## PbHgZnTe3 in I4mm
PET-MAD-S 1.6 (machine-learned potential) results
unit cell volume: 351.1 Å³
number of atoms in the cell: 12

## CaCu6As4 in I4/mmm
r2SCAN meta-GGA results
unit cell volume: 357.3 Å³
number of atoms in the cell: 22

## MnBPO in Pmc21
r2SCAN meta-GGA results
unit cell volume: 99.84 Å³
number of atoms in the cell: 8
volume per atom: 12.48 Å³

## PtReS4 in P2/m
optB88-vdW results
unit cell volume (Z = 1): 112.2 Å³
volume per atom: 18.70 Å³

## CsCl-type FeAl
DFT-LDA results
unit cell volume (2 atoms): 22.21 Å³

## V2ZnN in P63/mmc
r2SCAN meta-GGA results
unit cell volume (Z = 2): 92.80 Å³
volume per atom: 11.60 Å³

## Al2B4PN5 in C222
r2SCAN meta-GGA results
unit cell volume (Z = 2): 200.0 Å³

## SnGe2Si3N8 in C2
GGA-PBE results
unit cell volume: 317.1 Å³
number of formula units Z: 2

## CrRuRh2 in Pmm2
r2SCAN meta-GGA results
unit cell volume: 53.88 Å³
number of atoms in the cell: 4

## RuO2 in P42/mnm
SevenNet-l3i5 (machine-learned potential) results
unit cell volume: 64.81 Å³
number of formula units Z: 2
volume per atom: 10.80 Å³

## WGa3 in Immm
r2SCAN meta-GGA results
unit cell volume: 120.5 Å³
number of atoms in the cell: 8

## CaBe2(BO3)2 in P-1
r2SCAN meta-GGA results
unit cell volume: 104.3 Å³
number of atoms in the cell: 11
volume per atom: 9.480 Å³